First-principles data

Task: estimate the r²SCAN result for Fe14CoAl [Cmmm].
Answer: hull distance 11 meV per atom, cohesive energy 4.68 eV/atom, N(EF) 0.48 per eV per atom, bare linear specific-heat coefficient γb 18.1 mJ/(mol K²) and density 7.65 g/cc

Q: What does r2SCAN+rVV10 give for glassy La/Hf-doped ZrO2 (16 cation % La and 8 cation % Hf) (remark: a learned potential made the glass)?
A: The lattice vibrational entropy at 300 K is 2.41 k_B per atom and the zero-point vibrational energy is 65.2 meV per atom.

Q: What does r²SCAN give for orthorhombic Ag14AuSn [Amm2, orthorhombic]?
A: The hull distance is 13 meV per atom, the cohesive energy is 2.93 eV/atom, the N(EF) is 0.31 per eV per atom, the bare linear specific-heat coefficient γb is 11.7 mJ/(mol K²), the density is 10.73 g/cc and the formation enthalpy with spin-orbit coupling is -0.003 eV/atom.

Task: estimate the r²SCAN result for cubic TaO [Pm-3m, cubic].
Answer: Cv (T = 50 K) 8.4 J/(mol K), Cv (T = 100 K) 20.4 J/(mol K), Cv (T = 200 K) 33.6 J/(mol K), Cv (T = 298 K) 40.2 J/(mol K), Cv (T = 600 K) 47.0 J/(mol K) and Cv (T = 1000 K) 48.8 J/(mol K)